Calculated properties

Task: estimate the DFT-r2SCAN result for tetragonal Cu5Ag2 (No. 139).
Answer: energy above the convex hull 59 meV atom⁻¹, energy of cohesion 3.54 eV atom⁻¹, electronic density of states at the Fermi level N(EF) 0.28 per eV per atom, Sommerfeld parameter γ from the bare DOS at EF 4.62 mJ/(mol K²) and density 9.63 g/cm3

Task: estimate the DFT-r2SCAN result for Ba8PdPt2Au (P2/m).
Answer: energy above the convex hull 0.0 meV atom⁻¹, energy of cohesion 3.55 eV atom⁻¹, electronic density of states at the Fermi level N(EF) 0.44 per eV per atom, Sommerfeld parameter γ from the bare DOS at EF 12.6 mJ/(mol K²), density 5.47 g/cm3 and formation energy with SOC -0.595 eV atom⁻¹